Within r2SCAN+rVV10, InAlTe2 (I4/mcm) (remark: has imaginary modes) is found to have a largest imaginary phonon frequency of -33 cm⁻¹.
Within r²SCAN, Ge1 O6 Sr2 Zr1 (Fm3̄m) is found to have a highest pure quadrupole resonance frequency of oxygen of 0.977 MHz.
the interface between Pd(001) and rutile-structured SnO₂(110) was studied in r2SCAN+rVV10 with HSE06 band edges, where its n-type barrier height equals 0.188 eV.
Within r²SCAN, DyCo2Si2 (I4/mmm) is found to have a position of the reflectivity dip of 490 nm and a dip reflectance of 38 %.
C₂₆H₃₀O₁₀ (P1̄) was studied in r2SCAN+rVV10, where its ⟨q_Bader⟩(C) equals 0.38 e, its ⟨q_Bader⟩(H) equals 0.06 e and its ⟨q_Bader⟩(O) equals -1.17 e.
Ca(H₂PO₂)₂ (calcium phosphinate) (C2/c) was studied in r2SCAN+rVV10, where its B0 equals 22 GPa.
HgSnBi2 (I-42d) was studied in r2SCAN+rVV10, where its density of states at the Fermi level with spin-orbit coupling equals 0.18 per eV per atom.
Within MS1, C8 Mo1 Si4 Ti3 (R3m) (under an applied pressure of 1.5 GPa) is found to have an electronic DOS in a window of about ±0.4 eV centered on the Fermi energy of 0.215 states/eV per atom.